[r2SCAN+rVV10] Tl2ZnSiTe4 [I-42m]: shortest Si–Te bond length = 2.54 angstrom, shortest Zn–Te bond length = 2.68 angstrom, nearest-neighbour spacing d(Tl–Tl) = 3.39 angstrom
[r2SCAN] AcNpPO2 [Cmcm]: shortest Np–O bond length = 2.08 angstrom, shortest Ac–O bond length = 2.65 angstrom, shortest Np–P bond length = 2.84 angstrom
[r2SCAN] calcium aluminum germanide (Ca2Al3Ge) [R-3m]: nearest-neighbour spacing d(Al–Al) = 2.76 angstrom, shortest Al–Ge bond length = 2.84 angstrom, shortest Ca–Ge bond length = 3.24 angstrom
[r2SCAN+rVV10] C18H36I20N4 [P-1]: shortest C–H bond length = 1.09 angstrom, shortest C–N bond length = 1.47 angstrom, shortest N–I bond length = 2.49 angstrom, nearest-neighbour spacing d(I–I) = 2.77 angstrom